amorphous Si17Ga6Te77; r²SCAN+D3 (remark: a learned potential made the glass); calculated E_g excluding tail states: 1.06 eV